Calculated properties

At the r²SCAN+U level, a (0 1 1)-oriented TiMnO₄ surface [#18] (on: anion) shows an anion-site hydrogen adsorption energy ΔE_ads of -1.95 eV.